Computed values

Rh2SrBa3O9 (No. 164) by r²SCAN → volume of the conventional unit cell 233.5 Å³, number of formula units Z 1
Ga3InSb3As (No. 38) by PBE → cell volume V (16 atoms) 481.2 Å³, volume per atom 30.08 Å³
CdAl3Mg10 (No. 8) by PBE → volume of the conventional unit cell 608.8 Å³, number of atoms in the cell 28
V3SiC2 (No. 194) by PBEsol → volume of the unit cell 123.2 Å³, number of atoms in the cell 12
FePtBe2 (I4/mmm) by r²SCAN → unit cell volume (Z = 2) 85.36 Å³, volume per atom 10.67 Å³
Ag2SnS2Se (Cmc21) by PBEsol → unit-cell volume 591.7 Å³, number of formula units Z 4
C12H11FO4S (P-1) by r²SCAN+rVV10 → cell volume 592.8 Å³, number of atoms in the cell 58, volume per atom 10.22 Å³
IrLi4N2 (No. 194) by r²SCAN → unit cell volume (Z = 2) 155.4 Å³
Al3FeSb4 (No. 115) by r²SCAN → unit-cell volume 231.4 Å³, number of atoms in the cell 8
D0a Pt3Nb by r²SCAN+rVV10 → volume of the unit cell (8 atoms) 123.9 Å³
InBSbAs (R3m) by PBE → cell volume (hexagonal axes, Z = 3) 261.7 Å³
Zn8Hg (No. 139) by LDA → conventional cell volume (Z = 2) 262.7 Å³
GaFe8 (No. 139) by PET-OMat-S (machine-learned potential) → volume of the unit cell 210.8 Å³, number of atoms in the cell 18
AlCu4Sr2Si (No. 164) by r²SCAN → cell volume 162.4 Å³, number of atoms in the cell 8
Cd5ZnSe2Te4 (P3m1) by r²SCAN+SOC → volume of the unit cell 383.1 Å³, number of formula units Z 1
Fe3MnB4 (No. 25) by r²SCAN → unit cell volume (8 atoms) 65.52 Å³
CaTi2O4 (Cmcm) by HISS → unit-cell volume 297.8 Å³, number of atoms in the cell 28
Sm2Ti2O5S2 (I4/mmm) by vdW-DF3-opt2 → unit cell volume 334.8 Å³, number of atoms in the cell 22
ZnIr2S4 (Fd-3m) by LDA → conventional cell volume 968.5 Å³, number of atoms in the cell 56, volume per atom 17.30 Å³
NbZr2TaN4 (No. 187) by r²SCAN → cell volume V (8 atoms) 90.12 Å³
Ga3Zn4Co8Ge (No. 12) by r²SCAN → conventional cell volume (Z = 2) 373.8 Å³
K9Te (No. 129) by r²SCAN → conventional cell volume 1372 Å³, number of atoms in the cell 20
Cd5Zn3S8 (No. 6) by HSE06 → unit cell volume 372.9 Å³, number of formula units Z 1
BiZn2Au (No. 129) by r²SCAN+rVV10 → unit-cell volume (8 atoms) 166.1 Å³